Calculated properties

crystal & symmetry & case & functional & result \\
\hline
K6MnF12 & R-3 & - & r²SCAN+U & net magnetization 0.26 Bohr magnetons per atom \\
KV$_5$Se$_8$ & No. 8 & temperature: 600 K & r2SCAN & median phonon group velocity (heat-carrying modes, κ$_{max}$ direction) 1.7 km s⁻¹; τ$_{median}$ of heat carriers along the axis of largest κ 3.4 ps \\
NbSi & No. 63 & (001) surface, a half layer of NbSi termination above NbSi & r2SCAN & azimuthally averaged tensile surface stress 2.3 N/m \\
NaCl (100) [Fm-3m]/BN (100) [F-43m] interface & - & - & r²SCAN+rVV10 & work of separation 0.316 J/m^2; shortest interfacial contact distance 2.03 Å; interface dipole Δ -0.826 eV \\